Calculated properties

crystal, symmetry, method, result
TaMoS4, P-3m1, r²SCAN+D3(BJ), unit cell volume 224.1 Å³; number of atoms in the cell 12
TiMo2Si6, C222, PBEsol, unit cell volume (18 atoms) 241.1 Å³; volume per atom 13.40 Å³
Tl2Te3, Cc, HSE06, unit cell volume 730.4 Å³; number of formula units Z 4; volume per atom 36.52 Å³
NbAg, Pm-3m, PBEsol, unit cell volume (2 atoms) 34.70 Å³
Pt, I4/mmm, TPSS, unit cell volume 30.99 Å³; number of atoms in the cell 2
Ba2SrScTi2O9, P-3m1, LDA, unit cell volume 187.1 Å³; number of atoms in the cell 15; volume per atom 12.47 Å³
Ag2Ga4As2Se3S, C2, WC, unit cell volume (24 atoms) 571.2 Å³
CsCuWO4, F-43m, r²SCAN+U, unit cell volume (28 atoms) 646.5 Å³; volume per atom 23.09 Å³
ThAu2Ge2, C2/m, r2SCAN, unit cell volume (10 atoms) 207.7 Å³; volume per atom 20.77 Å³
wurtzite ZnO, P63mc, PET-MAD-S 1.6 (machine-learned potential), unit cell volume (4 atoms) 47.22 Å³
HgZn2Pb, F-43m, PET-OMat-S (machine-learned potential), unit cell volume 371.8 Å³; number of atoms in the cell 16
Ga3O3(PO4), R3m, r2SCAN, "unit cell volume (hexagonal axes, 33 atoms) 364.7 Å³; volume per atom 11.05 Å³"